{"formula": "Cd2 Mg1 O3", "sg": "P-3m1, #164", "xc": "DFT-r2SCAN", "unit cell volume (12 atoms) [Å³]": 141.7}
{"formula": "C6 Mo1 Ti3 Zr2", "sg": "P4/mmm, #123", "xc": "DFT-r2SCAN", "volume of the unit cell (12 atoms) [Å³]": 134.4, "volume per atom [Å³]": 11.20}
{"formula": "Al1 Bi1 Mg2 Mo6 O24", "sg": "Pc, #7", "xc": "DFT-r2SCAN", "volume of the unit cell (Z = 2) [Å³]": 1108}
{"formula": "Br4 Hg1 Li2", "sg": "I-4, #82", "xc": "HSEsol", "conventional cell volume [Å³]": 397.6, "number of formula units Z": 2}
{"formula": "Al1 W1", "sg": "P4/nmm, #129", "xc": "PET-MAD-S 1.6 (machine-learned potential)", "unit cell volume (4 atoms) [Å³]": 61.57, "volume per atom [Å³]": 15.39}
{"formula": "W3Mo3B2P2", "sg": "Amm2", "xc": "DFT-PBE", "unit cell volume (20 atoms) [Å³]": 260.6, "volume per atom [Å³]": 13.03}
{"formula": "Pt2GeSi", "sg": "Pmn21", "xc": "DFT-PBE", "cell volume [Å³]": 128.9, "number of atoms in the cell": 8}
{"formula": "ordered Sb2Se0.75S2.25", "sg": "P-1, #2", "xc": "r²SCAN+rVV10", "cell volume V [Å³]": 1015, "number of atoms in the cell": 40}
{"formula": "Al1 Hf2 Ti1", "sg": "P4/mmm, #123", "xc": "rev-vdW-DF2", "volume of the conventional unit cell [Å³]": 74.98, "number of atoms in the cell": 4, "volume per atom [Å³]": 18.75}
{"formula": "VMnB", "sg": "Fmmm", "xc": "SevenNet-l3i5 (machine-learned potential)", "unit-cell volume (24 atoms) [Å³]": 232.0}
{"formula": "O4 Si1 Zr1", "sg": "P2, #3", "xc": "SevenNet-l3i5+D3(BJ) (machine-learned potential)", "unit-cell volume (Z = 3) [Å³]": 308.5}
{"formula": "Bi1 S3 Sb2", "sg": "P-3m1, #164", "xc": "rev-vdW-DF2", "unit cell volume (12 atoms) [Å³]": 315.4}